{"formula": "Ru2NiAl3", "sg": "No. 123", "case": "on the lattice of Fe2NiAl3", "xc": "PBEsol+DMFT", "Sommerfeld coefficient [mJ/(mol K²)]": 6.624}
{"formula": "PdCo2B", "sg": "No. 63", "xc": "PBEsol+DMFT", "Sommerfeld coefficient [mJ/(mol K²)]": 39.884}
{"formula": "TiCo5", "sg": "Cm", "case": "+1.5% biaxial strain in the (010) plane, other dimensions held", "xc": "PBEsol+DMFT", "Sommerfeld coefficient [mJ/(mol K²)]": 58.692}
{"formula": "CuPt4Pd3", "sg": "No. 69", "xc": "PBEsol+DMFT", "Sommerfeld coefficient [mJ/(mol K²)]": 25.144}
{"formula": "CrW2CN2", "sg": "No. 139", "xc": "PBEsol+DMFT", "Sommerfeld coefficient [mJ/(mol K²)]": 14.814}
{"formula": "NiPdSn8", "sg": "C222", "xc": "PBEsol+DMFT", "Sommerfeld coefficient [mJ/(mol K²)]": 7.51}
{"formula": "Zr3Ru", "sg": "Immm", "xc": "PBEsol+DMFT", "Sommerfeld coefficient [mJ/(mol K²)]": 10.268}
{"formula": "Rh2Cu", "sg": "No. 139", "case": "on the lattice of Au2Cu", "xc": "PBEsol+DMFT", "Sommerfeld coefficient [mJ/(mol K²)]": 18.474}
{"formula": "hcp Ti", "xc": "PBEsol+DMFT", "Sommerfeld coefficient [mJ/(mol K²)]": 2.672, "expt.": "Sommerfeld coefficient = 3.32 mJ/(mol K²) (normal state, critically selected value, low-temperature calorimetry)"}
{"formula": "NiCo3", "sg": "Pm-3m", "xc": "PBEsol+DMFT", "Sommerfeld coefficient [mJ/(mol K²)]": 80.20}
{"formula": "Co2PtPd", "sg": "No. 129", "xc": "PBEsol+DMFT", "Sommerfeld coefficient [mJ/(mol K²)]": 88.08}
{"formula": "Hf2FeSi", "sg": "No. 63", "xc": "PBEsol+DMFT", "Sommerfeld coefficient [mJ/(mol K²)]": 8.044}